First-principles data

K₆OS₆Si₂ in P2₁/c
functional: r2SCAN+rVV10
effective electron mass at 8° to the [10−1] direction: 0.37 m₀
electron effective mass along b: 0.40 m₀
effective electron mass at 6° to the [101] direction: 0.48 m₀

fergusonite lutetium orthoniobate in C2/c, (010) facet, 5.4 Å thick
functional: DFT-HSE06
surface ionization potential (IP): 8.24 eV

BaNbS₆Ta in P3, at a temperature of 300 K
functional: r2SCAN+rVV10
lattice contribution to the thermal conductivity along a within one grain of size 100 nm: 0.76 W m-1 K-1
lattice thermal conductivity along the b axis within a single 100 nm grain: 0.76 W m-1 K-1
lattice thermal conductivity κ_L of an individual 100 nm crystallite along the c axis: 0.46 W m-1 K-1

O₇SrV₃ in Pmmn
functional: r2SCAN+U
pressure coefficient of the highest-frequency mode: -0.8 cm-1/GPa
mode Grüneisen parameter γ(ω_max): -0.03
minimum of −∂ln ω_i/∂ln V over modes with ω_i ≥ 50 cm-1: -1.1
bulk modulus (K): 35 GPa

Ag₂As₂CaLi₂ in R-3m
functional: PET-MAD-S 1.6 (machine-learned potential)
wavenumber of the lowest-lying optical phonon at the Brillouin zone centre (negative if imaginary): 56.00 cm^-1

BaCa2P2 in P-3m1, holes
functional: r2SCAN + spin-orbit coupling
Seebeck coefficient S at T = 900 K and doping concentration 1e+18 cm⁻³: 861 uV/K
Seebeck coefficient S at T = 900 K and doping concentration 1e+19 cm⁻³: 664 uV/K
Seebeck coefficient S at T = 900 K and doping concentration 1e+20 cm⁻³: 465 uV/K
Seebeck coefficient S at T = 900 K and doping concentration 1e+21 cm⁻³: 268 uV/K

CsInK₂O₃ in C2/m
functional: DFT-r2SCAN
density-of-states mass of conduction electrons: 0.44 m₀
N_C (300 K): 7.3e+18 cm^-3
gap to the next-higher conduction band: 2.42 eV
hole effective mass m_p*: 13 m₀
hole DOS mass m_dh: 15 m₀
effective valence band density of states (300 K): 1.4e+21 cm^-3

Cr2Fe in P-3m1
functional: DFT-PBEsol
enthalpy of formation: 0.11 eV/atom

RbEuCl3 in Pnma, 151Eu Mössbauer spectrum
functional: r2SCAN+rVV10
chemical isomer shift of europium with respect to EuF₃: -13.7 mm/s
Eu quadrupole interaction eQV_zz: 1.71 mm/s
V_zz(Eu): 1.36 ×10²¹ V/m²
asymmetry parameter of the electric field gradient at Eu: 0.90

KTlHg2Cl8 in P-1
functional: r2SCAN+rVV10
cell volume per atom: 28.3 Å³ per atom

Au₄Ba₃Bi₂ in C2/m
functional: r2SCAN+rVV10
enthalpy of formation: -0.82 eV/atom

YMg4Pt15 in P4/mmm
functional: DFT-r2SCAN
nearest-neighbour bond length d(Mg–Pt): 2.77 Å
first-neighbor distance r(Pt–Pt): 2.77 Å
nearest-neighbour bond length d(Y–Pt): 2.81 Å

N₂PSZr₄ in P-6m2
functional: DFT-r2SCAN
shear modulus G: 108 GPa
Young's modulus of elasticity: 272 GPa
transverse contraction ratio: 0.25
mass density: 6.28 g/cm3
modulus of hydrostatic compression: 184 GPa
elastic anisotropy (universal index): 0.26

Se₃Ta₂ in P2₁/m, (100) biaxial strain, ε_∥ = +2.4%, ε_⊥ = 0
functional: DFT-r2SCAN
wavenumber of the lowest-lying optical phonon at the Brillouin zone centre (negative if imaginary): 60.39 cm^-1

CsLaS₂ in R-3m
functional: r2SCAN and r2SCAN+rVV10
low-frequency dielectric constant: 11.9

As₂KPZn₄ in P4/mmm
functional: DFT-r2SCAN
nearest-neighbour bond length d(Zn–As): 2.48 Å
nearest-neighbour bond length d(Zn–P): 2.57 Å
nearest-neighbour bond length d(K–As): 3.56 Å